Computed values

When beta-tellurium dioxide in Pbca, No. 61 (biaxially strained by -3% in the (001) plane) is calculated with rev-vdW-DF2, the energy relative to the unstrained cell is 7.426 meV/atom and the mean in-plane stress, positive in tension is -2.538 GPa.
When Co13Fe4Y2 in R3m, No. 160 is calculated with r²SCAN, the mean Bader basin volume (Y) is 14.2 Å³, the mean Bader basin volume (Fe) is 11.5 Å³ and the mean Bader basin volume (Co) is 13.1 Å³.
When Au5Cu2Sr4 in P2/m, No. 10 is calculated with r²SCAN, the field gradient Vzz (Cu) is 5.27 ×10²¹ V/m², the field gradient's asymmetry (Cu) is 0.14, the quadrupole coupling size (Cu) is 28.0 MHz and the highest NQR line (Cu) is 14.1 MHz.
We ran r²SCAN + SOC on electrons in C2H6BaN8O4 in C2/c and found that its highest power factor over relaxation time (300 K) is 9.4 ×10¹⁰ W/(m K² s), its highest power factor over relaxation time (600 K) is 12 ×10¹⁰ W/(m K² s) and its highest power factor over relaxation time (900 K) is 12 ×10¹⁰ W/(m K² s).
We ran r²SCAN on FeV3Zr2 in R-3m, No. 166 and found that its bulk modulus is 117 GPa.
When SnAuPdNi in F-43m, No. 216 is calculated with r²SCAN, the volume is 16 Å³ per atom.
We ran r²SCAN with HSE06 band edges on Mg on Cu's site in delafossite LaCuO2 in R-3m and found that its transition level above valence band (+1/0) is 2.65 eV, its transition level below conduction band (+1/0) is 1.22 eV, its transition level above valence band (0/-1) is 2.88 eV and its transition level below conduction band (0/-1) is 0.98 eV.
When the Vac_Nb^0 defect in Fe2NbTaB2 in Amm2, No. 38 (simulation box of 30 atoms) is calculated with v2-sregTM, the density of states within about 0.4 eV of the Fermi level is 0.446 states/eV per atom, the spin polarisation near the Fermi level is -12.99 %, the net spin moment of the cell is 21.09 μB and the largest spin moment on one atom is 2.538 μB.
When the Vac_Cu defect in chalcopyrite CuBS2 (at the chemical potential limit most favorable to the defect) is calculated with r²SCAN with HSE06 band edges, the formation energy with Fermi level in mid gap is -0.47 eV.
When TiSi (001)/SrZnO2 (100) is calculated with r²SCAN+rVV10, the shortest distance across is 1.80 Å and the interface dipole is 2.13 eV.
When Cs5P5Se12 in P-4 (on the r2SCAN+rVV10 structure) is calculated with HSE, the calculated band gap is 2.2 eV. Experiment gives Cs5P5Se12 (P-4) an optical gap of 2.17 eV (approximate absorption edge).
When Hf3NbRu4 in Pmmm is calculated with r²SCAN, the permittivity at 633 nm (ε1) is 11 and the permittivity at 633 nm (ε2) is 25.
We ran r²SCAN on ScMg2Au4Al in R-3m and found that its permittivity at 633 nm (ε1) is -12 and its permittivity at 633 nm (ε2) is 17.
When SnIn5Ca2 in Pbam, No. 55 is calculated with r²SCAN, the unscreened plasma energy of free electrons is 6.52 eV, the least unscreened plasma energy over polarisations is 6.41 eV, the lowest plasmon is 11.74 eV, the plasmonic quality −ε1/ε2 at 633 nm is 1.6, the sunlight absorbed by an opaque piece is 17 % and the daylight through a 10 nm film is 22 %.
When the Bi_Se defect (site 3 of 3) in wurtzite-stannite copper zinc silicon selenide (1 of 16 replaced) is calculated with GGA-PBEsol (remark: doubtful: the moment doesn't fit the electron count, so bands are partly filled on this k-mesh), the net spin moment of the cell is 0.871 μB and the largest spin moment on one atom is 0.133 μB.
When Sc2Y5La2 in P-1, No. 2 is calculated with r²SCAN, the cohesive energy is 3.97 eV/atom and the density is 4.61 g/cm³.
When Sc6BaTe8 in P2/m, No. 10 is calculated with r²SCAN, the surface energy of the lowest termination of the easiest face is 0.35 J/m² and the work function of the lowest termination of the easiest face is 4.89 eV.
When zinc blende ZnPo is calculated with HSE06+D3, the calculated band gap is 0.6 eV.
When Ni2SrBaO6 in P-6m2, No. 187 is calculated with r²SCAN+U, the mean Bader basin volume (Ba) is 21.6 Å³, the mean Bader basin volume (Sr) is 17.3 Å³, the mean Bader basin volume (Ni) is 6.5 Å³ and the mean Bader basin volume (O) is 12.4 Å³.
When a (110) film of Mn4FePtNi4 (about 9 Å thick (on the ordered crystal's own axes), with Cr for the outermost Mn) is calculated with GGA-PBEsol, the work function is 4.2 eV.
We ran r²SCAN on a (111)-oriented rock salt holmium monosulfide surface (terminated by a half-occupied layer of S, with Ho beneath) and found that its work function is 4.4 eV.
When the As_S defect (site 1 of 4) in HgCdSSe in Cm, No. 8 (1 of 8 replaced) is calculated with SOGGA11-X (remark: doubtful), the net spin moment of the cell is 0.000 μB and the largest spin moment on one atom is 0.000 μB.
We ran r²SCAN with HSE06 band edges on the Ge_i defect in Sn3GeO8 in Immm, No. 71 (remark: further charges may be stable) and found that its zero phonon line (hole capture at charge +2) is 1.57 eV.
We ran r²SCAN with HSE06 band edges on the N_O defect in TiPdO4 in I41md, No. 109 (8b (0, 0.31, 0.99), μi set by the competing phases the host would decompose into) and found that its formation energy with Fermi level at valence band top (charge +1) is 3.38 eV, its formation energy with Fermi level at valence band top (charge 0) is 4.01 eV and its formation energy with Fermi level at valence band top (charge -1) is 6.12 eV.
When HfAgYS4 in Imma, No. 74 (at T = 300 K) is calculated with r²SCAN, the lattice thermal conductivity within one 100 nm grain (a) is 1.4 W/(m K), the lattice thermal conductivity within one 100 nm grain (b) is 1.3 W/(m K) and the lattice thermal conductivity within one 100 nm grain (c) is 1.2 W/(m K).
We ran r²SCAN on Al4CuO8H3 in R-3m, No. 166 and found that its density is 3.83 g/cm³, its energy above competing phases is 26 meV/atom and its cohesive energy is 5.42 eV/atom.
We ran HSEsol on Ba2S3 in I41md, No. 109 and found that its calculated band gap is 2.5 eV.
We ran r²SCAN+rVV10 on AlInTe2 in C2/c, No. 15 and found that its volume is 33 Å³ per atom.
We ran r²SCAN+U on Sr3CrB3O9 in R-3, No. 148 and found that its energy of formation is -3.0 eV per atom.
When Sc3NiPd2Sn3 in P-62m is calculated with r²SCAN, the field gradient Vzz (Sc) is -1.28 ×10²¹ V/m², the field gradient's asymmetry (Sc) is 0.55, the quadrupole coupling size (Sc) is 6.83 MHz, the highest NQR line (Sc) is 1.42 MHz, the field gradient Vzz (Ni) is 3.25 ×10²¹ V/m² and the field gradient's asymmetry (Ni) is 0.00.
When Sr2C3 in I-43d, No. 220 is calculated with r²SCAN, the density is 3.86 g/cm³, the energy above competing phases is 77 meV/atom, the cohesive energy is 5.38 eV/atom and the states at Fermi level is 0.28 per eV per atom.
We ran r²SCAN on Zn3Pt3Zr2Hf in Amm2, No. 38 and found that its lowest optical phonon at the zone centre (negative if imaginary) is 89.63 cm⁻¹.